DFT results

Compound	Symmetry	System	Theory	Remark	Electron effective mass m* [m₀]
Zr2WO4(PO4)2	Pbcn	-	r²SCAN	-	3.40
LiMgBN₂	#119	-	AM05+U	-	0.49
wurtzite MgTe	-	under +1.8% shear between [11̄00] and [112̄0]	r²SCAN	-	0.19
ScIn3S6	P21/m	-	r²SCAN	-	1.20
K₃AsP₂	#15	+1.6% strain along the [100] axis, no transverse cell relaxation	LDA	-	1.17
Sr₄As₂ClBr	#2	at a pressure of 1.5 GPa	HSE06	-	0.37
CsNaOsO₄	#82	-1% uniaxial strain parallel to [001]	PBEsol	-	3.48
Ca4PtO6	R-3c	-	r²SCAN	-	2.90
HgGeI₂	#160	-	r2SCAN+rVV10	-	0.32
BaSrScSbO₆	#8	-	GAM	doubtful	0.60
SrNdH₅	#109	-	r²SCAN	-	0.79
Bi₂ScS₄Cl	#12	-	LAK	doubtful: the result may have an error that comes from the set-up or the analysis	0.47
Cs₂NaTa₃O₉	#164	-	MN15-L	-	0.42
LiCrO₂	#227	-	r2SCAN+U	-	7.20
Cs₃Lu₂Cl₉	#167	-	r2SCAN+rVV10	-	3.30
Hf₂N₂S	#164	-	r²SCAN	-	0.45
Mg₂Pb₃S₃Se₂	#44	-	r²SCAN	-	0.30
Cs₂MnF₆	#164	+2% (0001) biaxial strain	mBEEF	doubtful	6.19
C20H16Br2	P-1	+1.5% biaxial strain in the (001) plane, other dimensions held	HISS	-	1.67
Cs₂Br₅Cl₁₂	#12	-	r2SCAN+rVV10	-	7.70
SrAg₂P₄O₁₂	#125	-	r²SCAN	-	0.50
Y₂CrO₅	#62	-	r2SCAN+U	-	11.00
C₅H₇Cl₃O	#14	-	r2SCAN+rVV10	-	4.40
ZnSiN2	P3m1	-	r²SCAN	-	0.26